compound & symmetry & case & functional & bulk modulus [GPa] & observed \\
\hline
Pb3 Sn1 Te4 & Pm-3m, cubic & - & WC & 48 & - \\
Br1 I1 Rb2 & P4/mmm, tetragonal & - & PET-OMAD-S (machine-learned potential) & 12 & - \\
SrBiI & P4/nmm & - & DFT (r2SCAN) & 32 & - \\
B1 silver monochloride & - & external pressure of 4 GPa & PET-OMAD-S (machine-learned potential) & 75 & AgCl (rock salt, Fm-3m) at ambient pressure: bulk modulus 43.41 GPa (295 K, adiabatic, from single-crystal elastic constants, ultrasonic pulse) \\
Li4Sr3Sb4 & Immm & - & DFT (r2SCAN) & 36 & - \\
As1 B4 N3 & P-43m, cubic & - & DFT (LDA) & 282 & - \\
NiSn2 & P-3m1 & - & MACE-MPA-0 (machine-learned potential) & 68 & - \\
Al2 Rh1 Ta1 & P4/mmm, tetragonal & - & DFT (r2SCAN) & 184 & - \\
Bi2 Ca1 N2 Sr5 & I4/mmm, tetragonal & - & PET-OMAD-S (machine-learned potential) & 49 & - \\
MgAgSb & F-43m & - & DFT (PBEsol) & 67 & - \\
In1 N2 Sc1 & P-4m2, tetragonal & - & DFT (PBEsol) & 141 & - \\
Hg3 S2 Se1 & P3m1, trigonal & - & PET-OMat-S (machine-learned potential) & 46 & - \\